{"compound": "NdMgNi4", "space_group": "F-43m", "method": "r²SCAN", "absorption cross section per particle volume (C_abs/V) for a small sphere immersed in water, 400 to 700 nm [μm²/μm³]": 19, "absorption cross section per particle volume (C_abs/V) for a small sphere immersed in water, 700 to 1350 nm [μm²/μm³]": 4.3}
{"compound": "C14H15FN2O2S", "space_group": "P-1", "method": "r2SCAN+rVV10 shifted to the HSE06 gap", "absorption threshold for vertical transitions at α = 1 μm⁻¹ [eV]": 3.98, "computed offset of the absorption onset above the band gap [eV]": 0.05, "absorption threshold for vertical transitions at α = 10 μm⁻¹ [eV]": 3.98, "direct optical absorption coefficient α at λ = 589 nm [per μm]": 0.00, "limiting efficiency of a 0.5-micrometre-thick solar cell based on the direct absorption spectrum [%]": 0.0}